When a-Ge₇Sb₂₃Te₂₄Se₄₆ (at.%) is calculated with r2SCAN+rVV10 (remark: a learned potential made the glass; this method failed its lab check; its conductivities tend to be low), the k_AF (T = 300 K) is 0.148 W m-1 K-1 and the 300 K thermal diffusivity is 0.117 mm²/s.
When a-Bi₂O₃–PbO–Ta₂O₅ (39.8 mol% Bi₂O₃, 49.6 mol% PbO, 10.5 mol% Ta₂O₅) is calculated with r2SCAN+rVV10 (remark: a learned potential made the glass; this method failed its lab check; its conductivities tend to be low), the k_AF (T = 300 K) is 0.413 W m-1 K-1 and the 300 K thermal diffusivity is 0.220 mm²/s.